Calculated properties

Within r2SCAN+U, Mn2ZrO6 (space group C2/m) is found to have a dNN(Mn–O) of 1.83 Å and a dNN(Zr–O) of 2.09 Å.
Within r2SCAN, Y2Pt4GeSi3 (space group P-4m2) is found to have a dNN(Pt–Si) of 2.37 Å, a dNN(Pt–Ge) of 2.46 Å and a dNN(Y–Pt) of 3.20 Å.
LiCeSbO (space group P4/nmm) was studied in r2SCAN, where its dNN(Ce–O) equals 2.35 Å and its dNN(Li–Sb) equals 2.80 Å.
CrP3O9 (space group P-6c2) was studied in r2SCAN+U, where its dNN(P–O) equals 1.49 Å and its dNN(Cr–O) equals 1.97 Å.
LaPd2Cu (space group R-3m) was studied in r2SCAN, where its dNN(Pd–Cu) equals 2.59 Å and its dNN(La–Pd) equals 3.03 Å.
LiCeHf2N4 (space group Cmcm) was studied in r2SCAN, where its dNN(Li–N) equals 1.89 Å, its dNN(Hf–N) equals 2.14 Å and its dNN(Ce–N) equals 2.43 Å.
Rb2PdBr2Cl2 (space group Cmmm) was studied in r2SCAN+rVV10, where its dNN(Pd–Cl) equals 2.32 Å, its dNN(Pd–Br) equals 2.46 Å and its dNN(Rb–Cl) equals 3.31 Å.
Within r2SCAN, NbMnPd2 (space group P4/mmm) is found to have a dNN(Nb–Mn) of 2.77 Å and a Pd–Pd nearest-neighbor distance of 2.77 Å.